PbS in Cmcm, (131) surface, ending in Pb over S, from the bulk band edges
functional: hybrid DFT (HSE06)
surface ionisation energy: 5.07 eV
measured: PbS (Fm-3m): surface ionisation energy 5 eV (photoemission threshold)

tetradymite (Bi₂Te₂S) in R3̄m, #166, (0001) facet
functional: r²SCAN+rVV10
surface ionisation energy: 5.49 eV